We ran DFT (r2SCAN) on Zr3RhPtAuZn3 (P-6) and found that its V_zz at the Zn nucleus is 2.74 ×10²¹ V/m², its electric field gradient asymmetry η at the zinc nucleus is 0.80, its magnitude of e²qQ/h at the Zn site is 8.08 MHz and its Zn NQR frequency ν_NQR (highest line) is 2.21 MHz.
When ReGe2 (C2/m) is calculated with DFT (r2SCAN), the V_zz at the Re nucleus is -20.2 ×10²¹ V/m², the electric field gradient asymmetry η at the rhenium nucleus is 0.53, the magnitude of e²qQ/h at the Re site is 946 MHz and the Re NQR frequency ν_NQR (highest line) is 271 MHz.
We ran DFT (r2SCAN) on Ta2Rh2GaSb (I-42d) and found that its V_zz at the Ta nucleus is 6.09 ×10²¹ V/m², its electric field gradient asymmetry η at the tantalum nucleus is 0.97, its magnitude of e²qQ/h at the Ta site is 466 MHz, its Ta NQR frequency ν_NQR (highest line) is 89.8 MHz, its V_zz at the Rh nucleus is -4.93 ×10²¹ V/m² and its electric field gradient asymmetry η at the rhodium nucleus is 0.99.
We ran DFT (r2SCAN) on SrZnO2 (P3_121) and found that its V_zz at the Sr nucleus is 5.60 ×10²¹ V/m², its electric field gradient asymmetry η at the strontium nucleus is 0.81, its magnitude of e²qQ/h at the Sr site is 41.3 MHz, its Sr NQR frequency ν_NQR (highest line) is 6.50 MHz, its V_zz at the Zn nucleus is -5.88 ×10²¹ V/m² and its electric field gradient asymmetry η at the zinc nucleus is 0.51.
We ran DFT (r2SCAN) on LaAgIn (Imm2) and found that its V_zz at the Ag nucleus is 15.7 ×10²¹ V/m², its electric field gradient asymmetry η at the silver nucleus is 0.08, its V_zz at the In nucleus is 7.97 ×10²¹ V/m², its electric field gradient asymmetry η at the indium nucleus is 0.14, its magnitude of e²qQ/h at the In site is 149 MHz and its In NQR frequency ν_NQR (highest line) is 24.7 MHz.
When Ba2TaAs3 (Cmcm) is calculated with r²SCAN+rVV10, the V_zz at the Ba nucleus is 6.97 ×10²¹ V/m², the electric field gradient asymmetry η at the barium nucleus is 0.30, the magnitude of e²qQ/h at the Ba site is 39.8 MHz, the Ba NQR frequency ν_NQR (highest line) is 20.2 MHz, the V_zz at the Ta nucleus is -12.8 ×10²¹ V/m² and the electric field gradient asymmetry η at the tantalum nucleus is 0.92.
When YbFe4Sb12 skutterudite is calculated with DFT (r2SCAN), the V_zz at the Yb nucleus is 0.00 ×10²¹ V/m², the V_zz at the Fe nucleus is 5.36 ×10²¹ V/m², the electric field gradient asymmetry η at the iron nucleus is 0.00, the V_zz at the Sb nucleus is -17.8 ×10²¹ V/m², the electric field gradient asymmetry η at the antimony nucleus is 0.41 and the magnitude of e²qQ/h at the Sb site is 233 MHz.
We ran r²SCAN+rVV10 on LaPdSb2 (P4/nmm) and found that its V_zz at the La nucleus is -2.25 ×10²¹ V/m², its electric field gradient asymmetry η at the lanthanum nucleus is 0.00, its magnitude of e²qQ/h at the La site is 11.2 MHz, its La NQR frequency ν_NQR (highest line) is 2.41 MHz, its V_zz at the Pd nucleus is 2.96 ×10²¹ V/m² and its electric field gradient asymmetry η at the palladium nucleus is 0.00.